DFT results

Task: estimate the r2SCAN+U result for barium manganese niobate (space group P-3m1).
Answer: hull distance 0.0 meV/atom and calculated density 6.27 g/cm^3
Measurements on it find a density of 6.337 g/cm³ (perovskite, theoretical density from lattice constants).

Task: estimate the r2SCAN result for HoAsO4 (space group I41/amd) (remark: 4f levels left out).
Answer: hull distance 0.0 meV/atom and calculated density 6.53 g/cm^3

Q: What does r2SCAN+rVV10 give for ordered Rb0.5Na1.5AuSb (space group Pm)?
A: The hull distance is 39 meV/atom, the cohesive energy per atom is 2.67 eV per atom, the calculated density is 5.82 g/cm^3 and the energy of formation including the spin-orbit interaction is -0.480 eV per atom.

Task: estimate the r2SCAN+rVV10 result for Tl5Nb2S4Br9 (space group Immm).
Answer: hull distance 4 meV/atom, cohesive energy per atom 3.53 eV per atom, calculated density 5.96 g/cm^3 and energy of formation including the spin-orbit interaction -0.933 eV per atom

Q: What does r2SCAN+rVV10 give for Rb3K2TlCl6 (space group C2/m)?
A: The hull distance is 11 meV/atom, the cohesive energy per atom is 3.31 eV per atom, the calculated density is 3.16 g/cm^3 and the energy of formation including the spin-orbit interaction is -2.080 eV per atom.

Q: What does r2SCAN+rVV10 give for Rb2Sc2HfS6 (space group C2/m)?
A: The hull distance is 0.0 meV/atom, the cohesive energy per atom is 5.21 eV per atom, the calculated density is 3.74 g/cm^3 and the energy of formation including the spin-orbit interaction is -2.009 eV per atom.

Q: What does r2SCAN+rVV10 give for KPrSiSe4 (space group P21) (remark: 4f levels left out)?
A: The hull distance is 0.0 meV/atom and the calculated density is 4.36 g/cm^3.
When KPrSiSe4 (monoclinic) is measured, the density is 4.357 g/cm³ (single crystal, calculated from X-ray cell).

Task: estimate the r2SCAN+rVV10 result for SrCuPS4 (space group I-4).
Answer: hull distance 114 meV/atom, cohesive energy per atom 4.06 eV per atom and calculated density 3.07 g/cm^3

Task: estimate the r2SCAN result for MgHfPd2Sb2 (space group I-42d).
Answer: hull distance 0.0 meV/atom, cohesive energy per atom 4.34 eV per atom, calculated density 8.66 g/cm^3 and energy of formation including the spin-orbit interaction -0.780 eV per atom

Task: estimate the r2SCAN result for Tl3CdNp2O9 (space group P-3m1).
Answer: hull distance 71 meV/atom, cohesive energy per atom 4.80 eV per atom, calculated density 9.43 g/cm^3 and energy of formation including the spin-orbit interaction -2.028 eV per atom

Task: estimate the r2SCAN+rVV10 result for C13H14O2 (space group P21).
Answer: hull distance 146 meV/atom, cohesive energy per atom 4.97 eV per atom and calculated density 1.35 g/cm^3

Task: estimate the r2SCAN result for LiPbBrF2 (space group Cmcm).
Answer: hull distance 57 meV/atom, cohesive energy per atom 3.82 eV per atom, calculated density 5.80 g/cm^3 and energy of formation including the spin-orbit interaction -2.256 eV per atom